LuNi2B2C (I4/mmm) by PBE -> unit cell volume (Z = 2) 127.4 Å³